Ru2Sc3Zn (P4/mmm); PET-OMat-S (machine-learned potential); lowest ω_opt(Γ) (< 0 if imaginary) 90.50 cm^-1
amorphous Si3N4, Ge on Si's site, mean over sites; HSE06 (remark: this method failed its lab check in oxides; a learned potential made the glass; the carrier often lies away from the defect); (+1/0) defect level above the top of the valence band 0.33 eV; (+1/0) defect level below the bottom of the conduction band 3.87 eV; (0/−1) defect level above the top of the valence band 3.07 eV; (0/−1) defect level below the bottom of the conduction band 1.14 eV; (−1/−2) defect level above the top of the valence band 2.83 eV; (−1/−2) defect level below the bottom of the conduction band 1.38 eV
MoNNa3O3 (Pmn21); r²SCAN (remark: signs depend on the cell's orientation); r33 (electronic contribution) -2.40 pm/V; r23 (electronic contribution) -1.03 pm/V; r42 (electronic contribution) -0.90 pm/V; r13 (electronic contribution) -0.84 pm/V; r51 (electronic contribution) -0.75 pm/V
Fe2Pt (Immm); r²SCAN with spin–orbit coupling; spin magnetisation 1.87 T
C12H10Cl3N2Sb (P-1); r²SCAN+rVV10; elastic stiffness C24 -0.9 GPa; elastic stiffness C25 -1.9 GPa; elastic stiffness C26 21.9 GPa; elastic stiffness C34 0.0 GPa; elastic stiffness C35 0.2 GPa; elastic stiffness C36 -5.0 GPa
Zr2VFe3 (P63/mmc); r²SCAN with spin–orbit coupling; magnetic anisotropy constant K 1.08 MJ/m³; magnetic anisotropy energy (MAE) 0.16 meV per magnetic atom; anisotropy field 5.7 T; κ (magnetic hardness) 2.44; theoretical maximum energy product 45 kJ/m³; spin magnetisation 0.48 T
MgTiIrGa (F-43m); r²SCAN; mean Bader atomic volume of magnesium 5.0 Å³; mean Bader atomic volume of titanium 10.1 Å³; mean Bader atomic volume of iridium 27.7 Å³; mean Bader atomic volume of gallium 18.1 Å³
B2Co2Sr (I4/mmm); r²SCAN; E_form -0.29 eV atom⁻¹
GaP (Pa-3), with the lattice vectors of GaAs; HSE06; calculated E_g 0.59 eV; vs expt.: unstrained GaP (phase not stated): band gap 2.25 eV (300 K, thermal band gap)
ordered Cd0.4Hg0.4Zn0.2Se0.4S0.6 (Cm); HSE06; volume 25.8 Å³/atom
AlC3Nb4 MAX phase; r²SCAN, from the Fermi surface; ⟨ħω_p⟩ 3.08 eV
Au5Mo (Cmmm); SevenNet-0 (machine-learned potential) (remark: not the ground state); isotropic shear modulus μ (Hill approximation) 16.57 GPa; Young's modulus (Voigt–Reuss–Hill average) 47.82 GPa; Poisson's ratio (Voigt–Reuss–Hill average) 0.443; polycrystalline longitudinal elastic wave velocity v_l 3.057 km/s; shear sound speed (polycrystalline) 0.981 km/s; Debye temperature derived from elastic moduli 128.4 K